{"formula": "SnPt₅", "sg": "Cmmm", "xc": "PET-OMat-S (machine-learned potential)", "unit-cell volume (12 atoms) [Å³]": 196.0}
{"formula": "HgCd₂F₆", "sg": "Immm", "xc": "SevenNet-0+D3(BJ) (machine-learned potential)", "conventional cell volume (Z = 2) [Å³]": 248.7}
{"formula": "Al₃In₂ZnY₃", "sg": "P6̄2m", "xc": "r2SCAN meta-GGA", "unit cell volume [Å³]": 199.9, "number of formula units Z": 1, "volume per atom [Å³]": 22.21}
{"formula": "AgSc2CSn", "sg": "P4/mmm", "xc": "BEEF-vdW", "volume of the conventional unit cell (5 atoms) [Å³]": 92.13}
{"formula": "LuPo", "sg": "P6₃/mmc", "xc": "HISS", "unit-cell volume [Å³]": 121.5, "number of formula units Z": 2}
{"formula": "Al₂MoTi", "sg": "P4/mmm", "xc": "r2SCAN meta-GGA", "volume of the conventional unit cell [Å³]": 61.52, "number of formula units Z": 1}
{"formula": "ordered PbZr₀.₅Ti₀.₅O₃", "sg": "P4/mmm", "xc": "DFT (PBEsol)", "unit cell volume (10 atoms) [Å³]": 131.2}
{"formula": "rhombohedral FeBiO₃", "xc": "PET-OMat-S (machine-learned potential)", "remark": "not the ground state", "cell volume (hexagonal axes, 30 atoms) [Å³]": 388.0}
{"formula": "Al₂IrLi", "sg": "Fm3̄m", "xc": "DFT-LDA", "unit cell volume [Å³]": 210.8, "number of atoms in the cell": 16}
{"formula": "Al₅P₂As₃", "sg": "Imm2", "xc": "WC", "volume of the unit cell [Å³]": 444.5, "number of formula units Z": 2, "volume per atom [Å³]": 22.23}
{"formula": "RuCoBa₂O₆", "sg": "I4/mmm", "xc": "r²SCAN+U", "unit-cell volume [Å³]": 259.6, "number of formula units Z": 2}
{"formula": "Fe₂NiSe₄", "sg": "C2/m", "xc": "r2SCAN meta-GGA", "remark": "doubtful", "cell volume V (14 atoms) [Å³]": 248.9}
{"formula": "AlGa₃As₄", "sg": "Pmm2", "xc": "PET-OMAD-S (machine-learned potential)", "cell volume [Å³]": 182.2, "number of formula units Z": 1}
{"formula": "ZrHf₂S₆", "sg": "P3̄m1", "xc": "MACE-MPA-0+D3(BJ) (machine-learned potential)", "volume of the unit cell [Å³]": 195.7, "number of atoms in the cell": 9}
{"formula": "NaHS", "sg": "P4/nmm", "xc": "DFT-LDA", "cell volume (Z = 2) [Å³]": 100.7}
{"formula": "BaSrPt2As2", "sg": "P-3m1", "xc": "DFT (PBE)", "cell volume [Å³]": 154.4, "number of formula units Z": 1, "volume per atom [Å³]": 25.74}
{"formula": "BeB₂S₄", "sg": "I4̄2m", "xc": "r2SCAN meta-GGA", "volume of the conventional unit cell [Å³]": 195.7, "number of formula units Z": 2}
{"formula": "Ni₅Pt₂Fe₃", "sg": "P2/m", "xc": "DFT (PBEsol)", "unit cell volume [Å³]": 117.5, "number of atoms in the cell": 10, "volume per atom [Å³]": 11.75}
{"formula": "CsPbSb", "sg": "P63mc", "xc": "r2SCAN meta-GGA", "unit cell volume [Å³]": 262.8, "number of atoms in the cell": 6}
{"formula": "Mg₉(CN₂)₇(OH)₂F₂", "sg": "P3̄m1", "xc": "r²SCAN+rVV10", "unit-cell volume (36 atoms) [Å³]": 384.8}
{"formula": "ScAsS", "sg": "P4/nmm", "xc": "r2SCAN meta-GGA", "conventional cell volume [Å³]": 109.1, "number of atoms in the cell": 6, "volume per atom [Å³]": 18.19}
{"formula": "SnSi₂Ge₃", "sg": "Imm2", "xc": "r2SCAN meta-GGA", "cell volume V [Å³]": 281.7, "number of formula units Z": 2}
{"formula": "Ti₃SrBa₂O₉", "sg": "P3̄m1", "xc": "rigid-ion Morse (force field)", "volume of the conventional unit cell (15 atoms) [Å³]": 188.7}
{"formula": "PdWNb₂", "sg": "Cmmm", "xc": "r2SCAN meta-GGA", "unit-cell volume [Å³]": 131.8, "number of formula units Z": 2}
{"formula": "Ti₂GeC", "sg": "R3m", "xc": "DFT (PBEsol)", "volume of the conventional unit cell (hexagonal axes) [Å³]": 156.5, "number of formula units Z": 3}
{"formula": "ZnMgBr₄", "sg": "C2/m", "xc": "r²SCAN+rVV10", "cell volume [Å³]": 308.4, "number of formula units Z": 2}
{"formula": "vacancy-ordered double perovskite PtCs₂Cl₆", "sg": "Fm3̄m", "xc": "SevenNet-l3i5 (machine-learned potential)", "volume of the unit cell (36 atoms) [Å³]": 1174, "volume per atom [Å³]": 32.60}
{"formula": "Mo₂NbTi", "sg": "Pm", "xc": "DFT-LDA", "cell volume V (Z = 1) [Å³]": 62.27}
{"formula": "SnH₄", "sg": "C2/c", "xc": "rev-vdW-DF2", "unit-cell volume (Z = 4) [Å³]": 318.4, "volume per atom [Å³]": 15.92}
{"formula": "GeSi₃", "sg": "I4̄2d", "xc": "HSE06+D3", "volume of the unit cell [Å³]": 321.9, "number of formula units Z": 4}
{"formula": "FeMn₂Nb₂B₂", "sg": "Pmmn", "xc": "r2SCAN meta-GGA", "cell volume [Å³]": 172.5, "number of atoms in the cell": 14}
{"formula": "Ti2Fe", "sg": "Cmcm", "xc": "r2SCAN meta-GGA", "volume of the unit cell [Å³]": 168.8, "number of atoms in the cell": 12, "volume per atom [Å³]": 14.07}